Computed values

When Al2TiO5 (Cmcm) is measured, the refractive index is 2.025 (at 589 nm, least principal value). At the r²SCAN+D3(BJ)-ATM level, pseudobrookite-type Al₂TiO₅ shows a relative permittivity εr (electronic contribution, averaged over directions) of 3.851 and a directionally averaged long-wavelength refractive index of 1.962.
At the r²SCAN with spin–orbit coupling level, Cu₂CdSiSeS₃ (#8) (remark: The undoped crystal's own electrons and holes change the coefficient by 10 μV/K or more up to 10¹⁸ per cm³ at 900 K, and the second set's often at heavier doping and lower temperature too. Those values hang on the gap, and on giving electrons and holes the same relaxation time. r2SCAN usually makes a gap too narrow. HSE06 gives these bands a gap of 2.08 eV) shows a Seebeck coefficient α at 900 K without doping of -482 μV/K.
According to r²SCAN+rVV10, a disordered solid solution of Mo₀.₆₂₉W₀.₃₇₁Se₂ (#160) has an enthalpy of formation of -0.7 eV atom⁻¹.
At the DFT (r2SCAN) level, HfIrAuZn (I-4m2) shows an unscreened Drude plasma energy of 1.82 eV, a lowest of the three principal unscreened plasma energies of 1.70 eV, an energy of the lowest plasmon mode of 14.29 eV, a fraction of incident sunlight absorbed by an opaque specimen of 43 %, a luminous transmittance T_lum for a 10 nm thin film of 18 % and a hyperbolic window width of 0.00 eV.
At the hybrid DFT (HSE06) level, double perovskite Sr₂ScNbO₆ (#14) shows a calculated minimum direct band gap of 4.61 eV and a calculated band gap with SOC of 4.57 eV.
At the r²SCAN with spin–orbit coupling level, Hf₄MnCo₃ (#47) shows a μ_orb of Mn (spins ∥ c) of 0.006 μB and an orbital moment μL of Mn for b-axis magnetisation of 0.006 μB.
At the DD-r²SCANH with spin-orbit coupling level, Ba₃Lu₂O₅Cl₂ (#139) shows a calculated bandgap energy of 6.2 eV.
According to r²SCAN+rVV10, K3OBr (Pm-3m) has an average Bader volume of K of 22.3 Å3, an average Bader volume of O of 20.8 Å3 and an average Bader volume of Br of 49.0 Å3.